Simulation summary

- Co₇NiSi₁₆ (Fm3̄m, no. 225): r²SCAN, quasi-harmonic to first order, at constant pressure, with the electrons' part, if any heat capacity at constant pressure at 300 K (r2SCAN) 516 J/(mol K)
- TaW₃ (Immm, no. 71): r²SCAN, quasi-harmonic to first order, at constant pressure, with the electrons' part, if any heat capacity at constant pressure at 300 K (r2SCAN) 96.4 J/(mol K)
- AuC₂Nb₂STa (R3m, no. 160): r²SCAN, quasi-harmonic to first order, at constant pressure, with the electrons' part, if any heat capacity at constant pressure at 300 K (r2SCAN) 144.9 J/(mol K)
- GaNiTa (F4̄3m, no. 216): r²SCAN, quasi-harmonic to first order, at constant pressure, with the electrons' part, if any heat capacity at constant pressure at 300 K (r2SCAN) 69.6 J/(mol K)
- trigonal Te: r²SCAN+rVV10, quasi-harmonic to first order, at constant pressure, with the electrons' part, if any heat capacity at constant pressure at 300 K (r2SCAN) 25.0 J/(mol K); vs experiment: heat capacity = 25.1 J/(mol K) (hexagonal, 298 K)
- La₂MoO₆ (P3̄, no. 147): r²SCAN, quasi-harmonic to first order, at constant pressure, with the electrons' part, if any heat capacity at constant pressure at 300 K (r2SCAN) 183.6 J/(mol K)
- O₈Sr₆Zr (Fm3̄m, no. 225): r²SCAN, quasi-harmonic to first order, at constant pressure, with the electrons' part, if any heat capacity at constant pressure at 300 K (r2SCAN) 328 J/(mol K)
- LiN₃ (C2/m, no. 12): r²SCAN, quasi-harmonic to first order, at constant pressure, with the electrons' part, if any heat capacity at constant pressure at 300 K (r2SCAN) 74.0 J/(mol K)
- RuSeTe (P2₁3, no. 198): r²SCAN+rVV10, quasi-harmonic to first order, at constant pressure, with the electrons' part, if any heat capacity at constant pressure at 300 K (r2SCAN) 70.5 J/(mol K)
- KAsTeO6 (P312): r²SCAN+rVV10, quasi-harmonic to first order, at constant pressure, with the electrons' part, if any heat capacity at constant pressure at 300 K (r2SCAN) 162.0 J/(mol K)
- OTi₃Zn₂ (P4₁32, no. 213): r²SCAN, quasi-harmonic to first order, at constant pressure, with the electrons' part, if any heat capacity at constant pressure at 300 K (r2SCAN) 136.8 J/(mol K)
- AlCuS₄Zn₂ (I4̄, no. 82): r²SCAN, quasi-harmonic to first order, at constant pressure, with the electrons' part, if any heat capacity at constant pressure at 300 K (r2SCAN) 177.6 J/(mol K)
- CrO₆V₂Zr (Ibca, no. 73): r²SCAN, quasi-harmonic to first order, at constant pressure, with the electrons' part, if any heat capacity at constant pressure at 300 K (r2SCAN) 199 J/(mol K)
- AsSc₃Te₂ (C2/m, no. 12): r²SCAN, quasi-harmonic to first order, at constant pressure, with the electrons' part, if any heat capacity at constant pressure at 300 K (r2SCAN) 147.0 J/(mol K)
- AlGa₃N₄ (Pm, no. 6): r²SCAN, quasi-harmonic to first order, at constant pressure, with the electrons' part, if any heat capacity at constant pressure at 300 K (r2SCAN) 136.0 J/(mol K)
- MgNi₂Sb (Fm3̄m, no. 225): r²SCAN, quasi-harmonic to first order, at constant pressure, with the electrons' part, if any heat capacity at constant pressure at 300 K (r2SCAN) 101.6 J/(mol K)